DFT results

NaSi (C2/c) by r2SCAN -> average partial charge on sodium by Bader partitioning 0.82 e, average partial charge on silicon by Bader partitioning -0.82 e
BiUVO6 (P-31c) by r2SCAN+U -> average partial charge on bismuth by Bader partitioning 2.07 e, average partial charge on uranium by Bader partitioning 2.98 e, average partial charge on vanadium by Bader partitioning 1.98 e, average partial charge on oxygen by Bader partitioning -1.17 e
MgTa2Ir2 (P4/mbm) by r2SCAN -> average partial charge on magnesium by Bader partitioning 1.50 e, average partial charge on tantalum by Bader partitioning 1.26 e, average partial charge on iridium by Bader partitioning -1.97 e
NaTlPb2Br6 (R3) by r2SCAN+rVV10 -> average partial charge on sodium by Bader partitioning 0.88 e, average partial charge on thallium by Bader partitioning 0.69 e, average partial charge on lead by Bader partitioning 1.22 e, average partial charge on bromine by Bader partitioning -0.67 e
La6Zn5Ge (Cmmm) by r2SCAN -> average partial charge on lanthanum by Bader partitioning 1.17 e, average partial charge on zinc by Bader partitioning -1.07 e, average partial charge on germanium by Bader partitioning -1.71 e
RhAs3 (Im-3) by r2SCAN -> average partial charge on rhodium by Bader partitioning -0.12 e, average partial charge on arsenic by Bader partitioning 0.04 e
La5Pb3I (P63/mcm) by r2SCAN -> average partial charge on lanthanum by Bader partitioning 1.26 e, average partial charge on lead by Bader partitioning -1.82 e, average partial charge on iodine by Bader partitioning -0.84 e
Ag5MgCl12 (C2/m) by r2SCAN+rVV10 -> average partial charge on silver by Bader partitioning 0.84 e, average partial charge on magnesium by Bader partitioning 1.74 e, average partial charge on chlorine by Bader partitioning -0.50 e